DFT results

r²SCAN gives tetragonal LaCoGaN (P4/nmm) a shortest Co–N bond length of 1.75 Å, a shortest Co–Ga bond length of 2.40 Å and a shortest La–N bond length of 2.41 Å. GGA-PBEsol predicts that tetragonal Hf$_{2}$CrCd (P4/mmm) has a formation energy from the elements of 0.02 eV/atom.